{"formula": "CH3Br", "sg": "Cmc21", "xc": "r2SCAN+D4", "calculated density [g/cm^3]": 2.39, "energy above the lowest-energy combination of other phases [meV/atom]": 47}
{"formula": "GdLiS2", "sg": "R-3m", "xc": "r2SCAN meta-GGA", "calculated density [g/cm^3]": 4.53, "energy above the lowest-energy combination of other phases [meV/atom]": -32, "cohesive energy E_c [eV per atom]": 4.95}
{"formula": "BiSmBa2O6", "sg": "C2/m", "xc": "DFT (PBE)", "calculated density [g/cm^3]": 7.22, "energy above the lowest-energy combination of other phases [meV/atom]": -69}
{"formula": "AuTh2Sb3", "sg": "P-4m2", "xc": "DFT (PBE)", "calculated density [g/cm^3]": 9.95, "energy above the lowest-energy combination of other phases [meV/atom]": 62, "cohesive energy E_c [eV per atom]": 4.67, "density of states at the Fermi energy [per eV per atom]": 0.48}
{"formula": "Ti2ZrS6", "sg": "C2/m", "xc": "r2SCAN+rVV10", "calculated density [g/cm^3]": 3.42, "energy above the lowest-energy combination of other phases [meV/atom]": 14, "cohesive energy E_c [eV per atom]": 5.40}
{"formula": "Li2K2GeO4", "sg": "P-1", "xc": "r2SCAN meta-GGA", "calculated density [g/cm^3]": 3.05, "energy above the lowest-energy combination of other phases [meV/atom]": 2, "cohesive energy E_c [eV per atom]": 4.24}
{"formula": "Ga3Te3I2Br", "sg": "P31m", "xc": "r2SCAN+rVV10", "calculated density [g/cm^3]": 5.02, "energy above the lowest-energy combination of other phases [meV/atom]": 20, "cohesive energy E_c [eV per atom]": 2.86}
{"formula": "TiPbF6", "sg": "F-43m", "xc": "r2SCAN meta-GGA", "calculated density [g/cm^3]": 5.05, "energy above the lowest-energy combination of other phases [meV/atom]": 93, "cohesive energy E_c [eV per atom]": 4.79}